DFT results

r²SCAN with HSE06 band edges gives Ge on As's site in TaRuAs in F-43m (in the growth that favours it most) a formation energy in the 0 charge state with the Fermi level at the valence band maximum of 0.99 eV and a formation energy in the -1 charge state with the Fermi level at the valence band maximum of 1.00 eV.
r²SCAN with HSE06 band edges predicts that the N interstitial in 4H-SiC in P63mc (growth conditions giving the lowest defect formation energy) has a formation energy in the +3 charge state with the Fermi level at the valence band maximum of 4.78 eV, a formation energy in the +2 charge state with the Fermi level at the valence band maximum of 4.33 eV, a formation energy in the +1 charge state with the Fermi level at the valence band maximum of 4.62 eV, a formation energy in the 0 charge state with the Fermi level at the valence band maximum of 5.63 eV and a formation energy in the -1 charge state with the Fermi level at the valence band maximum of 7.88 eV.
r²SCAN+rVV10 with HSE06 band edges gives the Ca vacancy in ordered Sr0.5Ca0.5Se in P4/nmm (growth conditions giving the lowest defect formation energy) a formation energy in the +4 charge state with the Fermi level at the valence band maximum of 2.80 eV, a formation energy in the +3 charge state with the Fermi level at the valence band maximum of 2.16 eV, a formation energy in the +2 charge state with the Fermi level at the valence band maximum of 1.80 eV, a formation energy in the +1 charge state with the Fermi level at the valence band maximum of 2.51 eV, a formation energy in the 0 charge state with the Fermi level at the valence band maximum of 2.90 eV and a formation energy in the -1 charge state with the Fermi level at the valence band maximum of 2.92 eV.
r²SCAN with HSE06 band edges gives Mo on Ta's site in Ta2O5 in Cm (site 2a at 0.48 0 0.45, in the growth that favours it most) (remark: further charges may be stable) a formation energy in the +1 charge state with the Fermi level at the valence band maximum of 0.04 eV, a formation energy in the 0 charge state with the Fermi level at the valence band maximum of 3.10 eV, a formation energy in the -1 charge state with the Fermi level at the valence band maximum of 6.64 eV, a formation energy in the -2 charge state with the Fermi level at the valence band maximum of 10.16 eV and a formation energy in the -3 charge state with the Fermi level at the valence band maximum of 14.22 eV.